Simulation summary

* Bi2In8AsP3 (#6): vdW-DF2 volume of the unit cell 418.3 Å³, number of atoms in the cell 14, volume per atom 29.88 Å³
* ScIrPtSn intermetallic (#119): LDA volume of the unit cell 130.6 Å³, number of formula units Z 2, volume per atom 16.33 Å³
* vanadium aluminum antimonide (V6AlSb) (#200): MACE-MPA-0 (machine-learned potential) volume of the unit cell (8 atoms) 116.8 Å³
* Pb2VO2(SeO3)2Cl (P21): LAK volume of the unit cell (28 atoms) 456.7 Å³
* KGaBr6 (P1): PBEsol volume of the unit cell (Z = 1) 292.3 Å³
* ZrMg2Ga intermetallic (#139): PBEsol volume of the unit cell 160.1 Å³, number of atoms in the cell 8, volume per atom 20.01 Å³
* ScNi4Hg intermetallic (#216): r²SCAN volume of the unit cell 317.3 Å³, number of formula units Z 4, volume per atom 13.22 Å³
* Ga3SbAs2 (P3m1): PBE volume of the unit cell 155.2 Å³, number of atoms in the cell 6